Task: estimate the r2SCAN with HSE06 band edges result for O vacancy in CaSc2TiO6 (R3) (site 9b at 0.08 0.71 0.28) (remark: further charges may be stable).
Answer: emission FWHM at 300 K for hole capture in charge state +1 0.64 eV